Calculated properties

potassium gold silicide (KAuSi₂) (space group P4/mmm) by SevenNet-0 (machine-learned potential) -> unit cell volume 157.8 Å³, number of formula units Z 1
strontium bismuth oxide (SrBi₂O₆) (space group P-31m) by HSEsol -> unit cell volume (9 atoms) 139.5 Å³
cerium dioxide (space group I4₁/amd) by DFT-PBE -> cell volume 221.0 Å³, number of formula units Z 4
indium gallium aluminum arsenide (InGaAlAs₃) (space group Imm2) by PET-OMAD-S+D3(BJ) (machine-learned potential) -> cell volume V 285.4 Å³, number of formula units Z 2
Bi₂Se₂S (space group Immm) by r²SCAN+rVV10 -> unit cell volume (10 atoms) 290.6 Å³
K4MgO3 (space group P-1) by r²SCAN+rVV10 -> unit cell volume (16 atoms) 278.1 Å³
rubidium calcium europium phosphide (Rb₂CaEuP₂) (space group P-4m2) by r²SCAN+rVV10 -> unit cell volume (6 atoms) 201.5 Å³
NaAlGeSe₄ (space group I-4) by r²SCAN+rVV10 -> unit-cell volume 369.2 Å³, number of formula units Z 2
Ra2EuBiO6 (space group R-3) by DFT-r2SCAN -> cell volume (hexagonal axes) 504.3 Å³, number of formula units Z 3
TiS3 (space group P21/m) by r²SCAN+rVV10 -> unit cell volume 148.6 Å³, number of atoms in the cell 8
Sc2AgSi2 (space group P4/mbm) by MS0 -> cell volume V (Z = 2) 178.0 Å³
ZrGeC₂ (space group R3m) by MACE-MPA-0 (machine-learned potential) -> unit cell volume (hexagonal axes) 172.9 Å³, number of atoms in the cell 12
Sr3CaS4 (space group Cmmm) by r²SCAN+D3(BJ)+SOC -> cell volume V 416.4 Å³, number of formula units Z 2, volume per atom 26.02 Å³
Sc-Zr-Pd compound ScZrPd₁₄ (space group P4/mmm) by DFT-r2SCAN -> cell volume 246.9 Å³, number of atoms in the cell 16
Cs4Ag2AsSb (space group Amm2) by DFT-PBEsol -> unit cell volume 605.6 Å³, number of formula units Z 2, volume per atom 37.85 Å³
YCuAs2 (space group P4/nmm) by DFT-r2SCAN -> unit-cell volume (Z = 2) 149.8 Å³, volume per atom 18.72 Å³